DFT results

r²SCAN+U gives rhombohedral BaNiF6 in R-3m, No. 166 a volume of the unit cell (hexagonal axes, Z = 3) of 323.3 Å³.

r²SCAN+rVV10 gives monoclinic K2ReBr4F2 in C2/m, No. 12 a volume of the conventional unit cell (18 atoms) of 468.0 Å³.

DFT (r2SCAN) predicts that Cs3Y3PuO8 in R-3m has a conventional cell volume (hexagonal axes, Z = 3) of 887.4 Å³ and a volume per atom of 19.72 Å³.

r²SCAN+rVV10 gives ThTe2 in P-62m a volume of the conventional unit cell (Z = 3) of 281.5 Å³.

DFT (r2SCAN) gives orthorhombic Hf3GaN in Cmcm, No. 63 a volume of the unit cell (Z = 4) of 326.4 Å³.

DFT-PBEsol predicts that TiWO5 in Pm has a unit cell volume (7 atoms) of 90.37 Å³.

DFT-PBEsol predicts that WN in P-62m has a volume of the conventional unit cell of 64.41 Å³ and a number of atoms in the cell of 6.

GFN1-xTB (tight binding) predicts that hexagonal-diamond Ge in P63/mmc has a cell volume V of 97.37 Å³ and a number of atoms in the cell of 4.

DFT-PBEsol gives tetragonal Ag2InGaS4 in I-42m, No. 121 a unit cell volume of 357.0 Å³ and a number of formula units Z of 2.

SevenNet-0 (machine-learned potential) gives rhombohedral RbLaO2 in R-3m, No. 166 a cell volume (hexagonal axes) of 240.4 Å³ and a number of atoms in the cell of 12.

AM05 predicts that orthorhombic SnSiO4 in P222_1, No. 17 has a cell volume V (12 atoms) of 218.8 Å³.

DFT (r2SCAN) predicts that GaB2P3 in P3m1 has a conventional cell volume of 85.88 Å³ and a number of atoms in the cell of 6.